PBEsol gives HfCo2Si2 [I4/mmm] a volume of the unit cell (10 atoms) of 129.6 Å³.
LDA gives CaRuO2Se [P4/mmm] a volume of the unit cell of 76.43 Å³ and a number of atoms in the cell of 5.
PBEsol gives CsRbPb2Cl6 [P4/mmm] a volume of the unit cell of 353.4 Å³ and a number of formula units Z of 1.
r²SCAN gives VCaLiO4 [Cmcm] a volume of the unit cell of 356.7 Å³ and a number of formula units Z of 4.
r²SCAN predicts that CuLa2 [Cmcm] has a volume of the unit cell of 341.9 Å³, a number of atoms in the cell of 12 and a volume per atom of 28.49 Å³.
r²SCAN gives Al4Pt2Sc [R-3m] a volume of the unit cell (hexagonal axes) of 342.5 Å³, a number of formula units Z of 3 and a volume per atom of 16.31 Å³.
r²SCAN+rVV10 gives In2O3 [R-3m] a volume of the unit cell (hexagonal axes, 15 atoms) of 198.6 Å³ and a volume per atom of 13.24 Å³.
Tersoff (force field) predicts that Ge7Si5 [Cm] has a volume of the unit cell (Z = 2) of 515.8 Å³.